Calculated properties

Au₂Sc (space group I4/mmm, No. 139)
functional: vdW-DF2
unit cell volume (Z = 2): 123.2 Å³

Al₅Sr₂Li₅ (space group Pmmm, No. 47)
functional: r2SCAN+rVV10
unit cell volume (12 atoms): 263.5 Å³